At the HSE level, FeSnSbO6 in #163 shows a sizes of the largest moments within atomic spheres (Fe) of 4.15 μB. At the r²SCAN with HSE06 band edges level, a Be-on-Cu antisite defect (Be_Cu) in Cu2BeSiSe4 in #121 (at the chemical potential limit most favorable to the defect) (remark: further charges may be stable) shows a formation energy with Fermi level in mid gap of 0.94 eV. According to r²SCAN, W10Si3B3 in #42 has an elastic constant (C11) of 494 GPa, an elastic constant (C12) of 228 GPa, an elastic constant (C13) of 203 GPa, an elastic constant (C22) of 462 GPa, an elastic constant (C23) of 239 GPa and an elastic constant (C33) of 450 GPa. According to r²SCAN + SOC, electron carriers in LiYGa4 in #187 (remark: The undoped crystal's own electrons and holes change the coefficient by 10 μV/K or more up to 10²⁰ per cm³ at 300 K, up to 10²¹ at 600 K and up to 10²¹ at 900 K, and the second set's often at heavier doping and lower temperature too. Those values hang on the overlap, and on giving electrons and holes the same relaxation time. r2SCAN can close a real gap. HSE06 gives these bands no gap) has a Seebeck coefficient at 300 K (doping 1e+18 per cm³) of -14 μV/K, a Seebeck coefficient at 300 K (doping 1e+19 per cm³) of -14 μV/K, a Seebeck coefficient at 300 K (doping 1e+20 per cm³) of -15 μV/K and a Seebeck coefficient at 300 K (doping 1e+21 per cm³) of -32 μV/K. At the r²SCAN+rVV10 and r²SCAN level, cubic antiperovskite potassium auride oxide shows a strongest infrared line of 264 cm-1, a strongest infrared line's intensity of 932 km/mol, a total infrared intensity of 1463 km/mol and a highest polar longitudinal frequency of 317 cm-1. According to r²SCAN+rVV10 and r²SCAN, TiP2S6 in #43 has an elastic constant (C44) of 13.2 GPa, an elastic constant (C55) of 0.9 GPa and an elastic constant (C66) of 11.7 GPa. According to r²SCAN+rVV10, RbCrSnS4 in #6 has a nearest neighbours (Cr–S) of 2.43 Å, a nearest neighbours (Sn–S) of 2.53 Å and a nearest neighbours (Rb–S) of 3.28 Å. According to r²SCAN with HSE06 band edges, a vacancy on the P sublattice (V_P) in zinc-blende aluminum monophosphide in #216 (at the chemical potential limit most favorable to the defect) has a formation energy with Fermi level in mid gap of 2.61 eV.